Computed values

Task: estimate the DFT-r2SCAN result for UIrSi3 (I4mm).
Answer: electronic density of states at the Fermi level N(EF) 0.36 per eV per atom

Task: estimate the DFT-r2SCAN result for Cu4InAl (F-43m).
Answer: bulk modulus K 132 GPa

Task: estimate the r2SCAN+rVV10 result for rhombohedral RbLaO2(10-14) on hexagonal ZnO(11-20).
Answer: work per unit area to separate the interface into two free surfaces 1.55 J/m², shortest film–substrate distance 1.99 Å and interface dipole potential -3.23 eV

Task: estimate the DFT-HSE06 result for a Ti_Zr center (14-fold site) in Zr5Al2Sn (Fmmm) (1 out of 20) (remark: doubtful: this method may have relaxed the cell to another structure than the given one).
Answer: ΔE_sub 0.22 eV

Q: What does r2SCAN+U give for Cs2Cu3CoF10 (P-1)?
A: The absolute value of eQV_zz/h at the cobalt nucleus is 96.1 MHz and the highest NQR transition frequency for Co is 20.5 MHz.

Task: estimate the r2SCAN+rVV10 result for C13H10BrN5O8 (P1).
Answer: conduction-band effective mass 3.60 m_0

Task: estimate the mBEEF result for Ti2CoNiGe2 (Pmc2_1).
Answer: V/N 13.4 Å3/atom

Task: estimate the DFT-r2SCAN result for Sc2TaRu3 (Cmmm).
Answer: plasma frequency 5.09 eV, RMS Fermi velocity 7.51 ×10⁵ m/s, electrical resistivity times electron MFP 14.9 ×10⁻¹⁶ Ω m², ωp,min 4.97 eV, maximum Drude plasma frequency 5.24 eV and electrical resistivity times electron mean free path (ρ·λ) for transport along the best axis 13.9 ×10⁻¹⁶ Ω m²

Q: What does PBEsol+DMFT give for Ti2WAl (P4/mmm)?
A: The largest long-lived d-shell local moment in the paramagnetic state is 0.071 Bohr magnetons, the largest unscreened (instantaneous) d-shell local moment is 1.613 Bohr magnetons and the effective mass enhancement is 1.093.

Task: estimate the r2SCAN with HSE06 band edges result for the a-HfO2/WSi interface (remark: a learned potential made the glass; doubtful).
Answer: EF − Ev at the interface 3.868 eV

Q: What does r2SCAN+rVV10 give for trigonal ZrTe2(0001) on cubic LaNi2(111)?
A: The shortest film–substrate distance is 2.44 Å and the Φ(ZrTe2) − Φ(LaNi2) is 1.55 eV.

Q: What does DFT-PBEsol give for Mg3CdS4 (R-3m)?
A: The softest optical mode frequency at q = 0 (negative if unstable) is 82.57 cm^-1, the mean electronic dielectric constant ε∞ is 6.271, the n_avg (long-wavelength limit, mean over directions) is 2.504 and the ne − no is -0.007.